Calculated properties

DFT (r2SCAN) run on orthorhombic Al3La2Pd5 (space group #72) finished: nearest neighbours (Pd–Al) = 2.49 Å, nearest neighbours (La–Pd) = 2.97 Å
DFT (r2SCAN) run on orthorhombic Cu3Ga2Ni3 (space group #47) finished: nearest neighbours (Ni–Ga) = 2.47 Å, nearest neighbours (Ni–Cu) = 2.49 Å, nearest neighbours (Cu–Cu) = 2.51 Å
DFT (r2SCAN) run on orthorhombic CuLaMg (space group #51) finished: nearest neighbours (Cu–Cu) = 2.61 Å, nearest neighbours (Mg–Cu) = 2.72 Å, nearest neighbours (La–Cu) = 3.04 Å
DFT (r2SCAN) run on LaAu2Sb (space group Pmmn) finished: nearest neighbours (Au–Sb) = 2.86 Å, nearest neighbours (La–Au) = 3.15 Å
DFT (r2SCAN) run on half-Heusler HfIrBi (space group F-43m) finished: nearest neighbours (Hf–Ir) = 2.78 Å, nearest neighbours (Ir–Bi) = 2.78 Å
r2SCAN+rVV10 run on triclinic C24H24Cl2N8O4Pt (space group #2) finished: nearest neighbours (N–H) = 1.01 Å, nearest neighbours (C–H) = 1.08 Å, nearest neighbours (C–O) = 1.24 Å, nearest neighbours (C–N) = 1.33 Å, nearest neighbours (C–C) = 1.38 Å, nearest neighbours (Pt–N) = 2.02 Å
DFT (r2SCAN) run on tetragonal Ge2LaZn2 (space group #139) finished: nearest neighbours (Zn–Zn) = 2.42 Å, nearest neighbours (Zn–Ge) = 2.58 Å, nearest neighbours (La–Ge) = 3.35 Å
DFT (r2SCAN) run on trigonal Al2AuHf2Ni3 (space group #156) finished: nearest neighbours (Ni–Al) = 2.43 Å, nearest neighbours (Hf–Ni) = 2.58 Å, nearest neighbours (Au–Al) = 2.59 Å
r2SCAN+rVV10 run on orthorhombic BrCl3Fr4 (space group #65) finished: nearest neighbours (Fr–Cl) = 3.51 Å, nearest neighbours (Fr–Br) = 3.63 Å
DFT (r2SCAN) run on NiSiAsP2 (space group Cm) finished: nearest neighbours (Ni–Si) = 2.25 Å, nearest neighbours (P–P) = 2.25 Å, nearest neighbours (As–P) = 2.36 Å
DFT (r2SCAN) run on hexagonal B3Co7Sm2 (space group #191) finished: nearest neighbours (Co–B) = 2.06 Å, nearest neighbours (Co–Co) = 2.43 Å, nearest neighbours (Sm–Co) = 2.89 Å
r2SCAN+rVV10 run on tetragonal AcI2LiO (space group #129) finished: nearest neighbours (Ac–O) = 2.48 Å, nearest neighbours (Li–I) = 2.83 Å
DFT (r2SCAN) run on triclinic Au5In2Sb2 (space group #2) finished: nearest neighbours (Au–Au) = 2.73 Å, nearest neighbours (Au–Sb) = 2.74 Å, nearest neighbours (Au–In) = 2.81 Å
DFT (r2SCAN) run on trigonal K3O9PdPu2 (space group #164) finished: nearest neighbours (Pu–O) = 2.02 Å, nearest neighbours (Pd–O) = 2.06 Å, nearest neighbours (K–O) = 2.90 Å
DFT (r2SCAN) run on tetragonal In2Pd9Ti (space group #123) finished: nearest neighbours (Pd–Pd) = 2.73 Å, nearest neighbours (Ti–Pd) = 2.73 Å, nearest neighbours (Pd–In) = 2.80 Å
DFT (r2SCAN) run on tetragonal Mg6YZn2 (space group #123) finished: nearest neighbours (Zn–Zn) = 2.36 Å, nearest neighbours (Mg–Zn) = 2.73 Å, nearest neighbours (Mg–Mg) = 3.06 Å, nearest neighbours (Y–Zn) = 3.28 Å
DFT (r2SCAN) run on tetragonal Al3Au5 (space group #123) finished: nearest neighbours (Au–Al) = 2.71 Å, nearest neighbours (Au–Au) = 2.72 Å
DFT (r2SCAN) run on rhombohedral K2Np3O12Sc (space group #166) finished: nearest neighbours (Np–O) = 1.92 Å, nearest neighbours (Sc–O) = 2.09 Å, nearest neighbours (K–O) = 3.09 Å
DFT (r2SCAN) run on D019 Ni3Zr finished: nearest neighbours (Ni–Ni) = 2.45 Å, nearest neighbours (Zr–Ni) = 2.64 Å
r2SCAN+U run on orthorhombic Cl6CsNpPb (space group #74) finished: nearest neighbours (Np–Cl) = 2.74 Å, nearest neighbours (Pb–Cl) = 2.84 Å, nearest neighbours (Cs–Cl) = 3.42 Å
DFT (r2SCAN) run on orthorhombic GaIrMg (space group #24) finished: nearest neighbours (Ir–Ga) = 2.53 Å, nearest neighbours (Mg–Ir) = 2.79 Å
DFT (r2SCAN) run on rhombohedral SiY2Zn16 (space group #160) finished: nearest neighbours (Zn–Si) = 2.49 Å, nearest neighbours (Zn–Zn) = 2.52 Å, nearest neighbours (Y–Si) = 2.95 Å, nearest neighbours (Y–Zn) = 3.10 Å
DFT (r2SCAN) run on orthorhombic MoNbZr (space group #74) finished: nearest neighbours (Mo–Mo) = 2.68 Å, nearest neighbours (Nb–Mo) = 2.73 Å, nearest neighbours (Zr–Nb) = 3.17 Å
r2SCAN+rVV10 run on KBiTe2 (space group R-3m) finished: nearest neighbours (Bi–Te) = 3.15 Å, nearest neighbours (K–Te) = 3.50 Å
DFT (r2SCAN) run on orthorhombic Mg6Pd5Zn (space group #71) finished: nearest neighbours (Mg–Pd) = 2.71 Å, nearest neighbours (Mg–Zn) = 2.77 Å
r2SCAN+rVV10 run on tetragonal Ni5S2Si (space group #139) finished: nearest neighbours (Ni–S) = 2.19 Å, nearest neighbours (Ni–Ni) = 2.44 Å, nearest neighbours (Ni–Si) = 2.44 Å
r2SCAN+rVV10 run on Cd2ZrF8·6H2O (space group C2/c) finished: nearest neighbours (O–H) = 0.98 Å, nearest neighbours (H–F) = 1.63 Å, nearest neighbours (Zr–F) = 2.10 Å, nearest neighbours (Cd–O) = 2.19 Å
DFT (r2SCAN) run on orthorhombic Ga3Mg2Pt4 (space group #64) finished: nearest neighbours (Pt–Ga) = 2.46 Å, nearest neighbours (Mg–Pt) = 2.87 Å
DFT (r2SCAN) run on CsAgCdO2 (space group Cmme) finished: nearest neighbours (Ag–O) = 2.08 Å, nearest neighbours (Cd–O) = 2.24 Å, nearest neighbours (Cs–O) = 3.02 Å
DFT (r2SCAN) run on rhombohedral Pt3Sr (space group #166) finished: nearest neighbours (Pt–Pt) = 2.68 Å, nearest neighbours (Sr–Pt) = 3.15 Å
DFT (r2SCAN) run on BaCaPt2As2 (space group P-3m1) finished: nearest neighbours (Pt–As) = 2.46 Å, nearest neighbours (Ca–Pt) = 3.19 Å, nearest neighbours (Ba–As) = 3.44 Å
DFT (r2SCAN) run on orthorhombic Ge3Ir2Lu3 (space group #63) finished: nearest neighbours (Ir–Ge) = 2.46 Å, nearest neighbours (Lu–Ir) = 2.91 Å, nearest neighbours (Lu–Ge) = 2.97 Å